Simulation summary

When TiNb2S2Se4 (No. 156) is calculated with r²SCAN+D3(BJ), the cell volume (9 atoms) is 195.2 Å³.
When Ni2Cu2H3 (No. 65) is calculated with r²SCAN, the cell volume (Z = 2) is 101.2 Å³ and the volume per atom is 7.230 Å³.
When columbite titanium dioxide is calculated with rigid-ion Morse (force field), the cell volume is 124.9 Å³ and the number of atoms in the cell is 12.
We ran r²SCAN on PbZn3Te2Se2 (No. 35) and found that its cell volume (16 atoms) is 451.4 Å³.
We ran PET-OMat-S (machine-learned potential) on Ir2FeNi (No. 119) and found that its cell volume is 103.7 Å³ and its number of atoms in the cell is 8.
We ran PET-OMAD-S (machine-learned potential) on ZrTaNbSi6 (P2) and found that its cell volume is 134.3 Å³ and its number of formula units Z is 1.
We ran GGA-PBEsol on PbZnS2 (R-3m) and found that its cell volume (hexagonal axes) is 243.9 Å³ and its number of atoms in the cell is 12.
When Ca2Ag5AuGa4 (No. 71) is calculated with r²SCAN, the cell volume (24 atoms) is 466.7 Å³ and the volume per atom is 19.45 Å³.
We ran HSE on Ca5Ta4O15 (No. 165) and found that its cell volume is 606.2 Å³ and its number of atoms in the cell is 48.
We ran GGA-PBE on Rh2Ga (No. 139) and found that its cell volume is 84.60 Å³ and its number of formula units Z is 2.
When CaSrZr2O6 (P4/mmm) is calculated with MACE-MPA-0+D3(BJ) (machine-learned potential), the cell volume is 143.6 Å³ and the number of formula units Z is 1.
When KPtGe2 (Cmcm) is calculated with r²SCAN, the cell volume (Z = 4) is 373.6 Å³.
We ran r²SCAN on Ba2Pt2Ag (Cmce) and found that its cell volume is 526.6 Å³ and its number of formula units Z is 4.
We ran r²SCAN on Y20CrSi11 (Amm2) and found that its cell volume (Z = 2) is 1597 Å³.
We ran GGA-PBEsol on Bi2SO5 (P1) and found that its cell volume (Z = 1) is 112.3 Å³.
We ran r²SCAN+rVV10 on Li2HfBr6 (No. 162) and found that its cell volume (Z = 1) is 238.5 Å³.